C6H12Ga4O18P6 (P-1) was studied in r²SCAN+rVV10, where its number of electrons in occupied 2p states per C atom equals 3.4, its VBM-referenced center of mass of the occupied C 2p partial DOS equals -3.75 eV, its number of electrons in occupied 3p states per P atom equals 1.3, its VBM-referenced center of mass of the occupied P 3p partial DOS equals -5.03 eV, its number of electrons in occupied 2p states per O atom equals 5.0 and its VBM-referenced center of mass of the occupied O 2p partial DOS equals -2.70 eV. Within r²SCAN+rVV10, triclinic C2H24Co2N22O8 (P-1, #2) is found to have a number of electrons in occupied 2p states per N atom of 3.5, a VBM-referenced center of mass of the occupied N 2p partial DOS of -5.11 eV, a number of electrons in occupied 1s states per H atom of 0.5 and a VBM-referenced center of mass of the occupied H 1s partial DOS of -6.72 eV. monoclinic Ba5Pd2Au5 (C2/m, #12) was studied in r²SCAN, where its number of electrons in occupied 5p states per Ba atom equals 6.0, its occupied Ba 5p band center relative to the Fermi level equals -14.08 eV, its number of electrons in occupied 4d states per Pd atom equals 9.7, its occupied Pd 4d band center relative to the Fermi level equals -2.44 eV, its number of electrons in occupied 5d states per Au atom equals 9.8 and its occupied Au 5d band center relative to the Fermi level equals -4.52 eV. tetragonal TbDyCu2O2Se2 (P4mm, #99) was studied in r²SCAN, where its number of electrons in occupied 5d states per Tb atom equals 1.3, its VBM-referenced center of mass of the occupied Tb 5d partial DOS equals -4.48 eV, its number of electrons in occupied 5d states per Dy atom equals 1.3, its VBM-referenced center of mass of the occupied Dy 5d partial DOS equals -4.49 eV, its number of electrons in occupied 3d states per Cu atom equals 9.8 and its VBM-referenced center of mass of the occupied Cu 3d partial DOS equals -2.11 eV. trigonal Ba3Gd2IrO9 (P-3m1, #164) was studied in r²SCAN, where its number of electrons in occupied 5p states per Ba atom equals 5.9, its VBM-referenced center of mass of the occupied Ba 5p partial DOS equals -11.52 eV, its number of electrons in occupied 5d states per Gd atom equals 1.4, its VBM-referenced center of mass of the occupied Gd 5d partial DOS equals -2.51 eV, its number of electrons in occupied 4f states per Gd atom equals 7.1 and its VBM-referenced center of mass of the occupied Gd 4f partial DOS equals -1.88 eV. hexagonal Na3TmSi2O7 (P6_3, #173) was studied in r²SCAN, where its number of electrons in occupied 5d states per Tm atom equals 1.2, its VBM-referenced center of mass of the occupied Tm 5d partial DOS equals -2.55 eV, its number of electrons in occupied 3p states per Si atom equals 0.9, its VBM-referenced center of mass of the occupied Si 3p partial DOS equals -3.51 eV, its number of electrons in occupied 2p states per O atom equals 5.2 and its VBM-referenced center of mass of the occupied O 2p partial DOS equals -1.94 eV. trigonal AgNiPuO6 (P-31c, #163) was studied in r²SCAN+U, where its number of electrons in occupied 4d states per Ag atom equals 9.2, its occupied Ag 4d band center relative to the Fermi level equals -3.65 eV, its number of electrons in occupied 3d states per Ni atom equals 8.1, its occupied Ni 3d band center relative to the Fermi level equals -3.27 eV, its number of electrons in occupied 6d states per Pu atom equals 1.6 and its occupied Pu 6d band center relative to the Fermi level equals -4.43 eV. Within r²SCAN, monoclinic La3AuSn3 (C2/m, #12) is found to have a number of electrons in occupied 5s states per Sn atom of 1.4, an occupied Sn 5s band center relative to the Fermi level of -7.38 eV, a number of electrons in occupied 5p states per Sn atom of 2.8 and an occupied Sn 5p band center relative to the Fermi level of -2.17 eV. Within r²SCAN+rVV10, monoclinic C23H14N2 (P2_1, #4) is found to have a number of electrons in occupied 2p states per C atom of 2.7, a VBM-referenced center of mass of the occupied C 2p partial DOS of -5.56 eV, a number of electrons in occupied 1s states per H atom of 0.7, a VBM-referenced center of mass of the occupied H 1s partial DOS of -6.70 eV, a number of electrons in occupied 2p states per N atom of 3.2 and a VBM-referenced center of mass of the occupied N 2p partial DOS of -5.05 eV. tetragonal Zr8C4O (P-4m2, #115) was studied in r²SCAN, where its number of electrons in occupied 4d states per Zr atom equals 2.8, its occupied Zr 4d band center relative to the Fermi level equals -2.39 eV, its number of electrons in occupied 2p states per C atom equals 3.3, its occupied C 2p band center relative to the Fermi level equals -3.22 eV, its number of electrons in occupied 2p states per O atom equals 4.9 and its occupied O 2p band center relative to the Fermi level equals -6.53 eV. cubic GaTh4Se3 (Pm-3m, #221) was studied in r²SCAN+rVV10, where its number of electrons in occupied 4s states per Ga atom equals 1.1, its occupied Ga 4s band center relative to the Fermi level equals -6.17 eV, its number of electrons in occupied 4p states per Ga atom equals 2.2, its occupied Ga 4p band center relative to the Fermi level equals -1.70 eV, its number of electrons in occupied 6d states per Th atom equals 2.8 and its occupied Th 6d band center relative to the Fermi level equals -3.04 eV. Within r²SCAN+rVV10, triclinic C18H14Cl2N2Zn (P-1, #2) is found to have a number of electrons in occupied 2p states per N atom of 3.7, a VBM-referenced center of mass of the occupied N 2p partial DOS of -4.53 eV, a number of electrons in occupied 1s states per H atom of 0.7, a VBM-referenced center of mass of the occupied H 1s partial DOS of -5.52 eV, a number of electrons in occupied 3d states per Zn atom of 10 and a VBM-referenced center of mass of the occupied Zn 3d partial DOS of -4.87 eV. Within r²SCAN+rVV10, orthorhombic K2PdBr2Cl2 (Cmmm, #65) is found to have a number of electrons in occupied 3p states per Cl atom of 5.6 and a VBM-referenced center of mass of the occupied Cl 3p partial DOS of -2.61 eV. NiAg2Zn5 (I4/mmm) was studied in r²SCAN, where its number of electrons in occupied 3d states per Ni atom equals 9.1, its occupied Ni 3d band center relative to the Fermi level equals -1.81 eV, its number of electrons in occupied 4d states per Ag atom equals 9.9, its occupied Ag 4d band center relative to the Fermi level equals -5.42 eV, its number of electrons in occupied 3d states per Zn atom equals 10 and its occupied Zn 3d band center relative to the Fermi level equals -7.82 eV. triclinic NH4CoBr3 (P-1, #2) was studied in r²SCAN+U+rVV10, where its number of electrons in occupied 2p states per N atom equals 4.2, its VBM-referenced center of mass of the occupied N 2p partial DOS equals -8.45 eV, its number of electrons in occupied 1s states per H atom equals 0.5, its VBM-referenced center of mass of the occupied H 1s partial DOS equals -8.45 eV, its number of electrons in occupied 3d states per Co atom equals 7.3 and its VBM-referenced center of mass of the occupied Co 3d partial DOS equals -3.42 eV. Within r²SCAN, monoclinic Sr3Pt4In2 (C2/m, #12) is found to have a number of electrons in occupied 5d states per Pt atom of 9.3, an occupied Pt 5d band center relative to the Fermi level of -2.94 eV, a number of electrons in occupied 5s states per In atom of 1.4, an occupied In 5s band center relative to the Fermi level of -5.95 eV, a number of electrons in occupied 5p states per In atom of 2.4 and an occupied In 5p band center relative to the Fermi level of -2.85 eV.